Simulation summary

When Zr3Fe8Zn intermetallic [R3m, rhombohedral] is calculated with r²SCAN, the logarithmic derivative of the magnetic moment with respect to volume is 1.14 and the bulk modulus is 131 GPa. We ran r²SCAN on LaIr3Cu2 intermetallic [P6/mmm, hexagonal] and found that its logarithmic derivative of the magnetic moment with respect to volume is 5.71 and its bulk modulus is 192 GPa.